First-principles data

| Compound | Symmetry | Case | Functional | Remark | Result |
|---|---|---|---|---|---|
| Sr3ScRu2O9 | P-3m1 | - | r2SCAN | - | bulk modulus 175 GPa |
| Ge/Si0.3125Ge0.5625Sn0.125 heterojunction (substrate: Ge0.875Sn0.125(001)) | - | - | HSE06 with spin–orbit coupling | - | electron barrier from the first layer into the second 0.0745 eV; hole barrier from the first layer into the second 0.161 eV; calculated first layer's gap 0.401 eV; calculated second layer's gap 0.637 eV |
| In2Sn2O7 | Fd-3m | holes | HSE06 with spin–orbit coupling | - | Seebeck coefficient at 900 K (doping 1e+18 per cm³) 794 μV/K; Seebeck coefficient at 900 K (doping 1e+19 per cm³) 595 μV/K; Seebeck coefficient at 900 K (doping 1e+20 per cm³) 397 μV/K; Seebeck coefficient at 900 K (doping 1e+21 per cm³) 205 μV/K |
| Ag2SnTeS2 | Imm2 | - | HSE06 with spin–orbit coupling | - | undoped Seebeck coefficient (a, 600 K) -266 μV/K; undoped Seebeck coefficient (a, 900 K) -232 μV/K; undoped Seebeck coefficient (b, 600 K) -787 μV/K; undoped Seebeck coefficient (b, 900 K) -512 μV/K; undoped Seebeck coefficient (c, 600 K) -482 μV/K; undoped Seebeck coefficient (c, 900 K) -305 μV/K |
| ZnFeGaO4 | Imma | - | r2SCAN+U and HSE06 | - | static dielectric constant 12 |
| TiTaNb2Mo4 | R-3m | using the TiTaW2Mo4 cell parameters | r2SCAN | - | density of states within about 0.2 eV of the Fermi level 0.872 states/eV per atom |
| Sc2MnFeGe2C | Cm | - | r2SCAN | - | field gradient Vzz (C) -2.15 ×10²¹ V/m²; field gradient's asymmetry (C) 0.40 |
| a-Sb46Se33As21 | - | - | r2SCAN+rVV10 | a learned potential made the glass | density 5.52 g/cm³ |
| Sc2MgFeC | P4/mmm | - | r2SCAN | - | shear modulus 71.6 GPa; Young's modulus 172 GPa; Poisson ratio 0.20; density 3.71 g/cm³; hydrostatic bulk modulus 95.7 GPa; universal anisotropy index 0.65 |
| inverse spinel magnesium orthostannate | Imma | vacant O site (Vac_{O}), Wyckoff site 8h, x = 0, y = 0.02, z = 0.24 | r2SCAN with HSE06 band edges | further charges may be stable | transition level above valence band (+2/+1) 2.46 eV; transition level below conduction band (+2/+1) 2.02 eV; transition level above valence band (+1/0) 2.82 eV; transition level below conduction band (+1/0) 1.66 eV |
| a-Na22.22O55.56Si22.22 | - | Fe on the Si site (Fe_{Si}) | HSE06 | this method missed its lab check; a learned potential made the glass; HSE06 spreads holes too much in silica; often inside a band | standard deviation over sites of the vertical level above valence band (charge -1 to -2) 0.42 eV |
| YTaS4 | P2/m | - | HSE06+D3(BJ) | - | calculated smallest direct gap 0.698 eV; hole mass (harmonic mean over directions) 0.463 m_e; shear modulus (Hill average) 32.15 GPa; Young's modulus (Hill average) 77.73 GPa; Poisson's ratio (Hill average) 0.209 |
| sodalite-type Sr4Al6O12S(321) | - | - | r2SCAN | may be polar | surface energy 1.3 J/m² |
| HfMnRh6 | P4/mmm | - | r2SCAN | - | mean Bader basin volume (Hf) 11.5 Å³; mean Bader basin volume (Mn) 10.0 Å³; mean Bader basin volume (Rh) 15.6 Å³ |
| HfAuAl | P-62m | - | r2SCAN | - | shear modulus 76.6 GPa; Young's modulus 197 GPa; Poisson ratio 0.29; density 12.3 g/cm³; hydrostatic bulk modulus 153 GPa; universal anisotropy index 0.34 |
| C36H30N4 | P-1 | - | r2SCAN+rVV10 shifted to the HSE06 gap | - | refractive index at long wavelengths 2.20; electronic permittivity 4.83; birefringence at long wavelengths 0.768; birefringence at 589 nm 1.251; onset of direct absorption at 1 per μm 1.06 eV |
| CaBi2O4 | C2/m | Mn on Ca's site, in the growth that favours it most | r2SCAN with HSE06 band edges | further charges may be stable | formation energy with Fermi level at valence band top (charge +2) -3.13 eV |
| calcium molybdate | C2/m | p-type conduction | HSE06 with spin–orbit coupling | The holes are so heavy that they may hop rather than move in bands, which the calculation assumes | Seebeck coefficient at 600 K (doping 1e+18 per cm³) 832 μV/K; Seebeck coefficient at 600 K (doping 1e+19 per cm³) 633 μV/K; Seebeck coefficient at 600 K (doping 1e+20 per cm³) 435 μV/K; Seebeck coefficient at 600 K (doping 1e+21 per cm³) 242 μV/K |
| Hf(10-11)/RuSb2(010) | - | - | r2SCAN+rVV10 | this method failed a lab check: work of separation | work of separation 3.19 J/m² |
| TlCu3S3 | Pm-3n | - | r2SCAN | - | unscreened plasma energy of free electrons 2.67 eV; lowest plasmon 13.82 eV; sunlight absorbed by an opaque piece 64 %; daylight through a 10 nm film 80 %; mean interband ε2 from 800 to 2500 nm 13 |
| La3TiO6 | Cmc2_1 | - | HSE06 | - | calculated band gap 1.8 eV |
| AgBiF4 | I4_1/amd | (001) biaxial strain, ε = +2.4% | WC | - | calculated smallest direct gap 3.168 eV |
| Ag3GeF7 | Cm | - | r2SCAN shifted to the HSE06 gap | - | refractive index at long wavelengths 1.67; electronic permittivity 2.78; refractive index at 589 nm 1.70; birefringence at long wavelengths 0.090; birefringence at 589 nm 0.111; Abbe number 22 |
| sulvanite Cu3VS4 | P-43m | electrons | r2SCAN with spin–orbit coupling | The undoped crystal's own electrons and holes change the coefficient by 10 μV/K or more up to 10¹⁹ per cm³ at 900 K, and the second set's often at heavier doping and lower temperature too. Those values hang on the gap, and on giving electrons and holes the same relaxation time. r2SCAN usually makes a gap too narrow. HSE06 gives these bands a gap of 2.01 eV | Seebeck coefficient at 300 K (doping 1e+18 per cm³) -679 μV/K; Seebeck coefficient at 300 K (doping 1e+19 per cm³) -481 μV/K; Seebeck coefficient at 300 K (doping 1e+20 per cm³) -286 μV/K; Seebeck coefficient at 300 K (doping 1e+21 per cm³) -117 μV/K |